Calculated properties

scandium zirconium tungsten carbide (ScZrW3C5) (space group Pmn21, no. 31) | r2SCAN meta-GGA | crystal density: 11.24 g/cm³ | E_hull (compound itself excluded from the hull): 22 meV atom⁻¹ | cohesive energy of the solid: 7.61 eV/atom | DOS at the Fermi level: 0.34 per eV per atom
NbTeS4 (space group P21/c, no. 14) | r2SCAN meta-GGA | crystal density: 3.59 g/cm³ | E_hull (compound itself excluded from the hull): 60 meV atom⁻¹ | cohesive energy of the solid: 3.98 eV/atom | DOS at the Fermi level: 0.18 per eV per atom
ZrMoAl6 intermetallic (space group P4/mmm, no. 123) | GGA-PBEsol | crystal density: 4.56 g/cm³ | E_hull (compound itself excluded from the hull): 28 meV atom⁻¹ | DOS at the Fermi level: 0.40 per eV per atom
calcium bismuth oxide (CaBi2O4) (space group C2/m, no. 12) | r²SCAN+rVV10 | crystal density: 7.39 g/cm³ | E_hull (compound itself excluded from the hull): 28 meV atom⁻¹ | cohesive energy of the solid: 4.54 eV/atom
sodium copper oxide (Na4Cu6O5) (space group P31c, no. 159) | r²SCAN+U | crystal density: 4.42 g/cm³ | E_hull (compound itself excluded from the hull): 47 meV atom⁻¹
Si2(CN2)N2 (space group Aea2) | r²SCAN+rVV10 | crystal density: 2.25 g/cm³ | E_hull (compound itself excluded from the hull): 101 meV atom⁻¹ | cohesive energy of the solid: 6.02 eV/atom
a-Te-Ge (12 at.% Ge, balance Te) | r²SCAN+rVV10 (remark: a learned potential made the glass) | mass per unit volume: 5.619 g/cm³ | E-modulus: 19.333 GPa | average atomic coordination: 2.420 | formation energy relative to the pure elements: 0.101 eV/atom
SiI3 (disilicon hexaiodide) (space group R-3, no. 148) | r2SCAN meta-GGA | crystal density: 3.75 g/cm³ | E_hull (compound itself excluded from the hull): -20 meV atom⁻¹ | cohesive energy of the solid: 2.53 eV/atom
indium aluminum bismuth antimonide (InAl2BiSb2) (space group P-4m2, no. 115) | r²SCAN+rVV10 | crystal density: 5.41 g/cm³ | E_hull (compound itself excluded from the hull): 40 meV atom⁻¹ | cohesive energy of the solid: 3.18 eV/atom
titanium nitride (Ti29N30) (space group P4/m, no. 83) | r2SCAN meta-GGA | crystal density: 5.31 g/cm³ | cohesive energy of the solid: 6.66 eV/atom | DOS at the Fermi level: 0.35 per eV per atom
KLiAgSbSe2S2 (space group C2) | r²SCAN+rVV10 | crystal density: 4.03 g/cm³ | E_hull (compound itself excluded from the hull): 31 meV atom⁻¹ | cohesive energy of the solid: 3.22 eV/atom
strontium titanium vanadium oxide (SrTiVO5) (space group C2/c, no. 15) | r²SCAN+U (remark: elastically unstable) | crystal density: 4.26 g/cm³
amorphous lanthanum tantalum tellurium oxide (La/(La+Ta+Te) = 0.22, Ta/(La+Ta+Te) = 0.22) | r²SCAN+rVV10 (remark: a learned potential made the glass) | mass per unit volume: 6.130 g/cm³ | E-modulus: 57.020 GPa | average cation CN: 5.168 | average nearest-neighbor bond length: 2.154 Å | formation energy relative to the pure elements: -2.144 eV/atom
Hf2Zr3N4 (space group C2/m) | r2SCAN meta-GGA | crystal density: 9.58 g/cm³ | E_hull (compound itself excluded from the hull): 30 meV atom⁻¹ | cohesive energy of the solid: 7.18 eV/atom | DOS at the Fermi level: 0.44 per eV per atom
Ti6CuGa2 (space group P-62m) | r2SCAN meta-GGA | crystal density: 5.613 g/cm³ | mean distance to the closest neighbouring atom: 2.625 Å | lattice constant a: 7.300 Å | unit-cell parameter c: 3.142 Å | average distance from the Ti site to its first coordination shell: 2.864 Å
SnTe5 (space group C2) | r2SCAN meta-GGA | crystal density: 6.31 g/cm³ | E_hull (compound itself excluded from the hull): 72 meV atom⁻¹ | cohesive energy of the solid: 2.45 eV/atom | DOS at the Fermi level: 0.45 per eV per atom
AlSe (aluminium monoselenide) (space group P63/mmc, no. 194) | r²SCAN+D3(BJ) | crystal density: 3.746 g/cm³ | mean distance to the closest neighbouring atom: 2.605 Å | lattice constant a: 4.513 Å | unit-cell parameter c: 5.326 Å | min. NN distance for Al: 2.605 Å
LaRhGa2 intermetallic (space group Cmmm, no. 65) | GGA-PBEsol | crystal density: 7.81 g/cm³ | E_hull (compound itself excluded from the hull): 37 meV atom⁻¹ | DOS at the Fermi level: 0.76 per eV per atom
iron tantalum sulfide (FeTa2S6) (space group Cm, no. 8) | r2SCAN meta-GGA | crystal density: 5.82 g/cm³ | E_hull (compound itself excluded from the hull): 33 meV atom⁻¹ | cohesive energy of the solid: 5.20 eV/atom
NbMnFe2Co4 intermetallic (space group I4/mmm, no. 139) | r2SCAN meta-GGA | crystal density: 8.30 g/cm³ | E_hull (compound itself excluded from the hull): 93 meV atom⁻¹ | cohesive energy of the solid: 4.87 eV/atom | DOS at the Fermi level: 0.41 per eV per atom
amorphous Zn52Al25Ge15In8 oxide | r²SCAN+rVV10 (remark: a learned potential made the glass) | volumetric mass density: 4.80 g/cm³
CaAgVO4 (space group P21/m) | r2SCAN meta-GGA (remark: elastically unstable) | crystal density: 3.59 g/cm³
Sb4Te (space group P21/m, no. 11) | rev-vdW-DF2 | crystal density: 6.53 g/cm³ | DOS at the Fermi level: 0.34 per eV per atom
niobium tungsten boride (Nb4WB6) (space group Cmmm, no. 65) | r2SCAN meta-GGA | crystal density: 8.812 g/cm³ | mean distance to the closest neighbouring atom: 2.082 Å | lattice constant a: 3.147 Å | length of lattice vector b: 22.64 Å | unit-cell parameter c: 3.281 Å | average distance from the W site to its 12 nearest neighbors: 2.444 Å
GaSn2Bi intermetallic (space group I-42d, no. 122) | r²SCAN+rVV10 | crystal density: 6.44 g/cm³ | E_hull (compound itself excluded from the hull): 52 meV atom⁻¹ | cohesive energy of the solid: 3.08 eV/atom | DOS at the Fermi level: 0.09 per eV per atom
gallium carbide (Ga8C) (space group P63/mmc, no. 194) | r2SCAN meta-GGA | crystal density: 6.04 g/cm³ | E_hull (compound itself excluded from the hull): 241 meV atom⁻¹ | cohesive energy of the solid: 3.13 eV/atom | DOS at the Fermi level: 0.26 per eV per atom
UB12 (uranium dodecaboride) (space group Fm-3m, no. 225) | r2SCAN meta-GGA | crystal density: 5.91 g/cm³ | E_hull (compound itself excluded from the hull): -62 meV atom⁻¹ | cohesive energy of the solid: 6.41 eV/atom | DOS at the Fermi level: 0.24 per eV per atom; vs experimental value: density = 5.87 g/cm³ (X-ray density)
barium strontium cobalt oxide (BaSrCoO4) (space group P21/m, no. 11) | r²SCAN+U | crystal density: 4.93 g/cm³
BaPd2Sn intermetallic (space group Pnma, no. 62), spin-restricted | r2SCAN meta-GGA | crystal density: 7.99 g/cm³ | cohesive energy of the solid: 4.09 eV/atom | DOS at the Fermi level: 0.467 per eV per atom
GeV2Se5 (space group P21/m) | r²SCAN+rVV10 | crystal density: 5.29 g/cm³ | E_hull (compound itself excluded from the hull): -1 meV atom⁻¹ | cohesive energy of the solid: 4.17 eV/atom
amorphous tantalum titanium silicon oxide (Ti/(Ta+Ti+Si) = 0.28, Si/(Ta+Ti+Si) = 0.18) | r²SCAN+rVV10 (remark: a learned potential made the glass) | mass per unit volume: 5.620 g/cm³ | E-modulus: 81.600 GPa | average cation CN: 5.121 | average nearest-neighbor bond length: 1.882 Å | formation energy relative to the pure elements: -3.061 eV/atom
yttrium zirconium oxide (Y3ZrO6) (space group R-3, no. 148) | r2SCAN meta-GGA | crystal density: 5.21 g/cm³ | E_hull (compound itself excluded from the hull): 88 meV atom⁻¹ | cohesive energy of the solid: 7.19 eV/atom